DFT results

When NbRe2 [P-3m1, no. 164] is calculated with r2SCAN meta-GGA, the mass density is 16.42 g cm⁻³, the atomization energy per atom is 7.25 eV atom⁻¹ and the electronic DOS g(EF) is 0.73 per eV per atom. We ran r2SCAN meta-GGA on LaMnGa3 [P4/nmm, no. 129] and found that its mass density is 6.61 g cm⁻³, its energy relative to the most stable decomposition products is 40 meV/atom, its atomization energy per atom is 3.68 eV atom⁻¹ and its electronic DOS g(EF) is 0.24 per eV per atom. When B2 HfPt is calculated with DFT (PBE), the mass density is 16.73 g cm⁻³, the energy relative to the most stable decomposition products is 167 meV/atom, the atomization energy per atom is 6.92 eV atom⁻¹ and the electronic DOS g(EF) is 0.78 per eV per atom. In experiments on Dy5S7 (C2/m), the density is 6.35 g/cm³. When Dy5S7 [C2/m, no. 12] is calculated with r2SCAN meta-GGA, the mass density is 6.31 g cm⁻³, the energy relative to the most stable decomposition products is 0 meV/atom and the electronic DOS g(EF) is 0.11 per eV per atom.